formula	symmetry	system	method	remark	result
silicon-nitrogen glass (57 at.% Si and 43 at.% N, density 2.510 g/cm³)	-	-	r2SCAN+rVV10	a learned potential made the glass	pressure -4.8 GPa
VCrB4	Immm	-	DFT-r2SCAN	-	occupation n_3d per V atom 3.9; barycentre of the filled part of the V 3d band referenced to the Fermi energy -3.06 eV; occupation n_3d per Cr atom 5.0; barycentre of the filled part of the Cr 3d band referenced to the Fermi energy -2.93 eV; occupation n_2p per B atom 2.6; barycentre of the filled part of the B 2p band referenced to the Fermi energy -6.00 eV
LuSc15W16N48	R3	-	r2SCANh	-	net spin moment 0.00 μB per atom
MnCrTeO6	C2/c	-	r2SCAN+U	-	T_MFA 160 K; Curie–Weiss temperature 160 K
AgGe2As3	Cc	-	HSE06+SOC	-	intrinsic Seebeck coefficient at room temperature 33 μV K⁻¹; intrinsic Seebeck coefficient at 600 K 20 μV K⁻¹; intrinsic Seebeck coefficient at 900 K -4 μV K⁻¹
Rb3Ac2BiS6	C2/m	-	r2SCAN+rVV10	-	occupation n_4p per Rb atom 6.0; band center ε_4p − E_VBM of occupied Rb states -9.88 eV; occupation n_6s per Bi atom 2.0; band center ε_6s − E_VBM of occupied Bi states -9.14 eV; occupation n_6p per Bi atom 2.1; occupation n_6d per Ac atom 1.8
HfRuCoAl	F-43m	on the lattice of HfRuIrAl	HLE17	doubtful: the cells may be in different spin or electronic states, so their differences needn't come from the stated change	DOS within ~0.2 eV of EF 0.299 states/eV per atom
YTa6Sn6	P6/mmm	-	DFT-r2SCAN	-	DOS at the Fermi level 0.16 per eV per atom
Ca9Sn3N2	P-3m1	-	DFT-r2SCAN	-	Ca RMS displacement per axis at 0 K 0.055 Å; Sn RMS displacement per axis at 0 K 0.042 Å; N RMS displacement per axis at 0 K 0.059 Å
CaSnWO6	P-31c	-	DFT-r2SCAN	-	electron effective mass for density of states calculations 1.8 m_0; effective conduction band density of states (300 K) 6.3e+19 per cm³; ΔE to next CB 0.00 eV; valence-band hole effective mass 4.8 m_0; DOS effective mass m*_DOS (holes) 10 m_0; effective density of states at the valence band edge at room temperature 7.9e+20 per cm³
SrSiP2	I-42d	electrons	HSE06+SOC	-	thermoelectric power (TEP) at room temperature with doping of 1e+18 per cubic centimetre -544 μV K⁻¹; thermoelectric power (TEP) at room temperature with doping of 1e+19 per cubic centimetre -358 μV K⁻¹; thermoelectric power (TEP) at room temperature with doping of 1e+20 per cubic centimetre -210 μV K⁻¹; thermoelectric power (TEP) at room temperature with doping of 1e+21 per cubic centimetre -82 μV K⁻¹
Bi4Se3(0001)/SrF2(111) interface	-	-	r2SCAN+rVV10 with HSE06 band edges	this method failed a lab check: a barrier's change between two metals on one substrate	electron injection barrier 4.16 eV; hole injection barrier 4.91 eV
Nb3MnP4	P-6m2	-	r2SCAN+rVV10	-	E_form -0.98 eV/atom
Er2Pt9Ga3	C2/c	-	DFT-r2SCAN	4f moments left out	net spin moment 0.00 μB per atom
La6AuSe5	C2/m	-	r2SCAN+rVV10	-	ε″ (interband, 3 eV) 4.2; ε″ (interband, 5 eV) 7.3
K4BaSnSe2Te2	Pm	-	r2SCAN+rVV10+SOC	-	CBM effective mass 0.73 m_0
NaZn2GaSe4	I-4	(101) surface	r2SCAN+rVV10	may be polar	surface energy σ 0.57 J/m^2
SnW2Se6	P-1	-	r2SCAN+rVV10	-	net spin moment 0.00 μB per atom
AuSb3S	P21/m	-	r2SCAN+rVV10	-	Vzz(S) -7.26 ×10²¹ V/m²; electric field gradient asymmetry η at the sulfur nucleus 0.44; magnitude of the S quadrupole coupling constant 12.2 MHz; highest zero-field quadrupole resonance frequency of the S nuclei 6.29 MHz
pyroxene-type iron metagermanate	-	at 600 K	r2SCAN+U	-	phonon frequency at 50% of cumulative κ_lat (grain size 100 nm) 77 cm-1; phonon frequency at 90% of cumulative κ_lat (grain size 100 nm) 221 cm-1
W2Ru5Ir	Amm2	-	DFT-HSE06	-	DOS within ~0.2 eV of EF 0.613 states/eV per atom
ScTiIrNi	F-43m	(110) surface, 4.4 Å film	r2SCAN+rVV10	-	DOS within ~0.2 eV of EF 0.936 states/eV per atom
KHfS2F	P2_1/m	sulfur on the fluorine site (S_F), in the growth that favours it most	r2SCAN with HSE06 band edges	further charges may be stable	formation energy (charge 0, Fermi level at VBM) 1.58 eV; formation energy (charge -1, Fermi level at VBM) 2.95 eV
C5H8CuO5	P21/c	-	r2SCAN+rVV10	-	compression modulus 25 GPa
YScC	C2/m	-	r2SCAN+rVV10	-	Vzz(C) 0.85 ×10²¹ V/m²; electric field gradient asymmetry η at the carbon nucleus 0.00
CaAlSiO4F	C2/c	substitutional lanthanum impurity at the calcium site (La_Ca), in the growth that favours it most	r2SCAN with HSE06 band edges	further charges may be stable	E_form (EF at midgap) -0.08 eV
Na5NpO6	C2/m	-	DFT-HSE06	-	optical dielectric constant 3.03; refractive index n 1.74; birefringence δ 0.024; reflectance R (hν < Eg) 0.073; electronic polarizability 14.8 Å³ per formula unit
PtAg5	P4/mmm	-	DFT-r2SCAN	-	average volume per atom 16.9 Å³/atom
Ba3Sc2O6	I4/mmm	conduction electrons	r2SCAN+SOC	-	thermoelectric power (TEP) at 900 K with doping of 1e+18 per cubic centimetre -637 μV K⁻¹; thermoelectric power (TEP) at 900 K with doping of 1e+19 per cubic centimetre -439 μV K⁻¹; thermoelectric power (TEP) at 900 K with doping of 1e+20 per cubic centimetre -241 μV K⁻¹; thermoelectric power (TEP) at 900 K with doping of 1e+21 per cubic centimetre -61 μV K⁻¹
CuPtGaO4	Imma	conduction electrons	HSE06+SOC	-	highest power factor normalised by the relaxation time at room temperature 11 ×10¹⁰ W/(m K² s); highest power factor normalised by the relaxation time at 600 K 31 ×10¹⁰ W/(m K² s); highest power factor normalised by the relaxation time at 900 K 48 ×10¹⁰ W/(m K² s)
LiAgMgBr4	Imma	-	r2SCAN+rVV10	-	computed direct band gap 3.37 eV
Cu2MgSnTe4	I-4	at 300 K	r2SCAN+rVV10	-	phonon frequency at 50% of cumulative κ_lat (grain size 100 nm) 39 cm-1; phonon frequency at 90% of cumulative κ_lat (grain size 100 nm) 80 cm-1